Computed values

Crystal; Symmetry; Method; Cell volume [Å³]; Number of formula units Z
Mg3Ir2Ga9; No. 71; DFT (r2SCAN); 465.9; 2